Calculated properties

* MgZnO2 [No. 74]: DFT-r2SCAN unit cell volume 304.6 Å³, number of formula units Z 8
* Mg4Al4Si3 [Immm]: DFT-r2SCAN unit cell volume 398.6 Å³, number of formula units Z 2
* Ru4Zn3NiP4 [No. 215]: r2SCAN+rVV10 unit cell volume 166.5 Å³, number of atoms in the cell 12
* wurtzite CdO: DFT-PBE unit cell volume 68.31 Å³, number of formula units Z 2, volume per atom 17.08 Å³
* ScPtCo4 [No. 216]: DFT-r2SCAN unit cell volume (Z = 4) 310.5 Å³
* Ga3AlSb3As [No. 6]: r2SCAN+SOC unit cell volume 219.4 Å³, number of formula units Z 1
* KCeAuS3 [No. 63]: r2SCAN+rVV10 unit cell volume 588.7 Å³, number of atoms in the cell 24
* SiH4 [No. 217]: HSE06+D3 (remark: doubtful: two programs disagree under rev-vdW-DF2) unit cell volume 141.5 Å³, number of formula units Z 2, volume per atom 14.15 Å³
* Cs2MgPbTe4 [No. 121]: PET-OMAD-S (machine-learned potential) unit cell volume 611.1 Å³, number of atoms in the cell 16
* Y3ZrO [No. 221]: DFT-r2SCAN unit cell volume (Z = 1) 113.6 Å³
* In3Al2P2Sb3 [No. 160]: DFT-HSE06 unit cell volume (hexagonal axes) 863.1 Å³, number of formula units Z 3, volume per atom 28.77 Å³
* Mn3SO8 [No. 3]: DFT-r2SCAN (remark: not the ground state) unit cell volume (Z = 1) 110.6 Å³, volume per atom 9.215 Å³